{"compound": "MgIn4GeSe8", "space_group": "R3m", "method": "hybrid DFT (HSE06)", "calculated band gap with spin-orbit coupling [eV]": 0.00}